DFT results

formula; space group; functional; vibrational entropy (50 K) [J/(mol K)]; vibrational entropy (100 K) [J/(mol K)]; vibrational entropy (200 K) [J/(mol K)]; vibrational entropy (298 K) [J/(mol K)]; vibrational entropy (600 K) [J/(mol K)]; vibrational entropy (1000 K) [J/(mol K)]
BaO4Y2; Pnma, No. 62; r²SCAN; 11.2; 43.4; 111.3; 165.9; 277.2; 364.0
Ag3P2S8Y; C2/c, No. 15; r²SCAN; 71; 175; 337; 454; 682; 855
K2BeF4; Pnma; r²SCAN; 21.0; 65.1; 138.6; 191.8; 298.9; 385.0
Cs3F7Si; P4/mbm, No. 127; r²SCAN; 69; 153; 272; 358; 530; 666